Computed values

When LiZn3TaN4 (lithium zinc tantalum nitride) (#12) is calculated with r2SCAN, the net magnetization is 0.0 μ_B/atom.
We ran r2SCAN on the Ca-Zn-Ga compound Ca2ZnGa7 (#115) and found that its intensity reflection coefficient at 450 nm is 63 %, its intensity reflection coefficient at 550 nm is 60 %, its intensity reflection coefficient at 633 nm is 58 % and its intensity reflection coefficient at 650 nm is 57 %.
We ran r2SCAN on a (110) slab of beryllium monosulfide (BeS) (#136) (half a plane of Be2S2 termination above Be) and found that its surface relaxation Δz of the outer Be atoms (relative to the slab center, outward positive) is -0.54 Å and its surface relaxation Δz of the outer S atoms (relative to the slab center, outward positive) is -0.03 Å.
We ran r2SCAN on SrBi2Se6 (strontium bismuth selenide) (#162) and found that its density of states N(E) averaged over approximately EF ± 0.2 eV is 0.476 states/eV per atom.
We ran PET-OMat-S (machine-learned potential) on Sr2AgAs (strontium silver arsenide) (#166) and found that its bulk elastic modulus is 24 GPa.
We ran r2SCAN on the La-Sc-Rh-Ga compound LaScRh2Ga2 (#164) and found that its elastic shear modulus is 37.1 GPa, its elastic modulus (E) is 99.1 GPa, its Poisson's ratio is 0.33, its calculated density is 7.43 g cm⁻³, its inverse volume compressibility is 97.4 GPa and its universal anisotropy index A^U is 1.3.
When VPd14Pt (P4/mmm) is calculated with r2SCAN, the DOS at EF is 1.22 per eV per atom.
We ran r2SCAN on the C-O pair (C(S)–O(S)) in molybdenite (moly disulfide) (#194) (remark: C_S–O_S(-1) has its parts in two layers) and found that its Eb ((C(S)-O(S))′ formed from C(S)′ + O(S)^×, positive if bound) is -0.02 eV.
When CdBeS2 (cadmium beryllium sulfide) (#33) is calculated with r2SCAN, the Vzz at the Cd nucleus is 2.42 ×10²¹ V/m², the EFG asymmetry parameter η at the Cd site is 0.61, the Vzz at the Be nucleus is 0.035 ×10²¹ V/m², the EFG asymmetry parameter η at the Be site is 0.27, the size of the Be NMR quadrupolar coupling CQ is 0.045 MHz and the highest pure quadrupole resonance frequency of beryllium is 0.023 MHz.
We ran r²SCAN shifted to the HSE06 gap on Hf2Ni2GaSb (hafnium nickel gallium antimonide) (#122) and found that its computed offset of the absorption onset above the band gap is 0.38 eV, its direct absorption onset at α = 10 μm⁻¹ is 1.44 eV, its direct optical absorption coefficient α at λ = 589 nm is 45 per μm and its theoretical maximum power conversion efficiency of a 0.5 μm thick solar cell from direct absorption is 13.5 %.
We ran r²SCAN, against HSE06's band edges on Cs incorporated on the Sr sublattice (Cs(Sr)) in n = 3 Ruddlesden–Popper Sr4Ti3O10 and found that its EC − ED is 2.38 eV, its acceptor charge transition level referenced to the VBM is 0.98 eV, its deepest defect energy level (above the VBM or below the CBM, whichever is closer) is 0.98 eV, its photon energy ħω_max at the maximum of the defect emission band is 1.32 eV and its classical energy barrier to non-radiative capture at the defect is 0.33 eV.
We ran HSE06 on CuZn2InSe4 (copper zinc indium selenide) (#121) and found that its computed bandgap is 1.4 eV.
We ran SevenNet-l3i5 (machine-learned potential) on Ge9C (#160) and found that its formation energy from the elements is 0.3 eV per atom.
When MgZn6O7 (magnesium zinc oxide) (#160) is calculated with PBEsol, the wavenumber of the lowest-lying optical phonon at the Brillouin zone centre (negative if imaginary) is 41.85 cm⁻¹.
We ran r2SCAN on CaZn3Ge2 (calcium zinc germanide) (#12) and found that its CIELAB lightness L* is 80, its redness (a*) is 1, its b* value is -2 and its metric chroma C*ab is 3.
When AsSeS (#12) is calculated with r²SCAN+rVV10, the C44 is 13.9 GPa, the C55 is 6.6 GPa, the C66 is 9.6 GPa, the C15 is -3.1 GPa, the C25 is 3.0 GPa and the C35 is 2.7 GPa.